Task: estimate the linear response in r2SCAN result for Ho4Sb3 (No. 220).
Answer: dimensionless e-ph coupling constant 0.60

Q: What does linear response in r2SCAN give for D022 niobium trialuminide?
A: The dimensionless e-ph coupling constant is 0.08.

Q: What does linear response in r2SCAN give for SiB4P3 (P-43m) (spin-orbit: if heavy)?
A: The dimensionless e-ph coupling constant is 0.55.